DFT (r2SCAN) gives the (110) face of Zr₂Sc₂O₇ (space group C2/m, #12) (top layer O, then O and Sc, from the bulk band edges) a surface electron affinity (EA) of 2.88 eV.

hybrid DFT (HSE06) gives WNbC (space group P3m1, #156) a calculated energy gap of 0.00 eV.

r2SCAN+rVV10 gives Hg₃Bi₂S₂Cl₈ (space group C2/m, #12) a m_h at 15° to the (100) plane normal of 1.2 m0, a hole effective mass along the b axis of 3.4 m0 and an effective mass of holes at 15° to the c-axis of 5.0 m0.

r2SCAN+U gives VSrLiF₆ (space group P3̄1c, #163) a site-resolved magnetic moment (V) of 1.54 Bohr magnetons.

DFT (r2SCAN) gives PdRhMg₄La₂ (space group Amm2, #38) (remark: metallic, and in good metals electrons carry most of the heat) a B/G of 2.36, a longitudinal sound velocity of 4.07 km/s, a transverse sound velocity of 2.12 km/s, a Debye-averaged speed of sound of 2.37 km/s, a θ_Debye of 246 K and a minimum lattice thermal conductivity of 0.56 W/m-K.

DFT (r2SCAN) predicts that Fe₃Mn₇ (space group P2₁, #4) has a manganese 3d occupation number per atom of 5.6, an E_F-referenced center of mass of the occupied Mn 3d partial DOS of -3.11 eV, an iron 3d occupation number per atom of 6.8 and an E_F-referenced center of mass of the occupied Fe 3d partial DOS of -2.43 eV.

DFT (PBEsol) gives hcp Lu (uniaxial [112̄0] strain of +0.75%) a lowest ω_opt(Γ) (< 0 if imaginary) of 72.90 1/cm.

r2SCAN with HSE06's shift predicts that amorphous Te₇₃Sb₁₇Ge₁₀ (remark: a learned potential made the glass) has a n at 1550 nm of 4.987.